* Ba2TiPoO6 [Fm-3m]: DFT-r2SCAN smallest direct gap of the r2SCAN band structure underlying the model 2.46 eV